First-principles data

YGaAl2O6 (R32) by AM05 (remark: doubtful) => hole effective mass (harmonic mean over directions) 0.810 mₑ
tetragonal ordered In$_{0.25}$Ga$_{0.5}$Al$_{0.25}$As (P-4m2) by PBE+D4 => hole effective mass (harmonic mean over directions) 0.073 mₑ
Rb2CuSbCl6 (P-3m1) by GGA-PBEsol (remark: doubtful) => hole effective mass (harmonic mean over directions) 4.128 mₑ
trigonal ordered Ge$_{0.25}$Si$_{0.75}$ (P3m1), -1% strain applied along the [0001] axis by r²SCAN => hole effective mass (harmonic mean over directions) 0.215 mₑ, strain energy 1.396 meV per atom, uniaxial stress σ (positive in tension) -2.129 GPa
cubic BN, -2% (110) biaxial strain by GFN1-xTB (tight binding) => hole effective mass (harmonic mean over directions) 0.751 mₑ, strain energy 15.40 meV per atom, half-trace of the in-plane stress tensor (compression negative) -21.68 GPa
orthorhombic ordered CdSe$_{0.5}$S$_{0.25}$Te$_{0.25}$ (Pmm2), -1.5% strain applied along the [100] axis by r²SCAN => hole effective mass (harmonic mean over directions) 0.487 mₑ, strain energy 1.048 meV per atom, uniaxial stress σ (positive in tension) -0.683 GPa
wurtzite CdSe (P6$_{3}$mc), -3% (0001) biaxial strain by r2SCAN+rVV10 => hole effective mass (harmonic mean over directions) 0.255 mₑ [measured: unstrained CdSe (P63mc): hole mass = 0.6 m_e (density-of-states)]
zinc blende AlP, pressurized to 1 GPa by GGA-PBE => hole effective mass (harmonic mean over directions) 0.354 mₑ